[DFT-PBEsol] Sr2Rb2AsSb in P4mm: K0 = 17 GPa
[DFT (r2SCAN)] antiperovskite AlLa3N: K0 = 69 GPa
[DFT (r2SCAN)] TiGeO4 in Cmmm: K0 = 241 GPa
[DFT (r2SCAN)] AgBr2Cl in Cm: K0 = 21 GPa